First-principles data

Crystal	Space group	Method	Conduction-band density-of-states effective mass [m_e]	N$_{c}$ at 300 K [per cm³]	Energy separation between the two lowest conduction bands [eV]	Hole eff. mass [m_e]	Effective hole mass for density of states calculations [m_e]	Effective density of states in the valence band at 300 K [per cm³]
Cl1 Ho1 O3 Se1	Pnma, no. 62	r2SCAN	12	1e+21	0.00	3.9	7.1	4.8e+20